First-principles data

r2SCAN+rVV10 predicts that Rb₃CmAt₆ [C2] has a Cm local moment m_Cm of 6.87 μB.